- Ba2PbS3 (P-3m1): DFT (r2SCAN) (remark: without LO-TO splitting) ω_max(Γ) 238 1/cm
- BaTm2S4 (Pnma): r²SCAN+rVV10 (remark: without LO-TO splitting) ω_max(Γ) 334 1/cm